Computed values

Task: estimate the r2SCAN result for Ti8CoGa2 [Immm].
Answer: unit cell volume 355.5 Å³ and number of atoms in the cell 22

Q: What does LDA give for CdHgSTe [R3m, rhombohedral]?
A: The unit cell volume (hexagonal axes, 12 atoms) is 342.2 Å³.

Q: What does r2SCAN+U give for Cu2Ni2TeO6 [C2/m]?
A: The unit cell volume (Z = 2) is 277.0 Å³.

Q: What does SevenNet-0+D3(BJ) (machine-learned potential) give for ZrTi3S7O [Cm]?
A: The unit cell volume is 468.4 Å³ and the number of formula units Z is 2.

Task: estimate the r2SCAN result for ZnPt2Rh [C2/m, monoclinic].
Answer: unit cell volume (Z = 2) 114.8 Å³

Q: What does r2SCAN give for Zn2HoCeAs2O2 [P4mm, tetragonal]?
A: The unit cell volume is 141.4 Å³, the number of atoms in the cell is 8 and the volume per atom is 17.67 Å³.

Q: What does PBE+D3(BJ) give for beta-CuCl?
A: The unit cell volume is 75.96 Å³ and the number of atoms in the cell is 4.

Task: estimate the r2SCAN result for CoLiRb2H6 [P-3m1, trigonal].
Answer: unit cell volume 138.9 Å³ and number of formula units Z 1

Q: What does r2SCAN give for LaIrGa2 [P21/m]?
A: The unit cell volume (Z = 2) is 162.3 Å³ and the volume per atom is 20.29 Å³.

Q: What does PBE give for PtCr2BC [Cmcm, orthorhombic]?
A: The unit cell volume (40 atoms) is 405.2 Å³ and the volume per atom is 10.13 Å³.

Task: estimate the rVV10 result for V2Se3 [C2/m, monoclinic].
Answer: unit cell volume (Z = 4) 404.0 Å³

Q: What does MACE-MPA-0 (machine-learned potential) give for InAu2Mg3 [P4/mmm, tetragonal]?
A: The unit cell volume (Z = 1) is 118.4 Å³.

Q: What does PET-OMat-S (machine-learned potential) give for AlGaInAs3 [P6_3mc, hexagonal]?
A: The unit cell volume (12 atoms) is 307.1 Å³.

Q: What does PET-OMat-S (machine-learned potential) give for LuScAlN3 [I4mm]?
A: The unit cell volume (Z = 2) is 137.3 Å³.

Task: estimate the r2SCAN+rVV10 result for InKSb4 [C2, monoclinic].
Answer: unit cell volume 430.9 Å³, number of atoms in the cell 12 and volume per atom 35.91 Å³

Task: estimate the r2SCANh result for CdHg3Mg4Si8P16 [I-4, tetragonal].
Answer: unit cell volume 1337 Å³ and number of formula units Z 2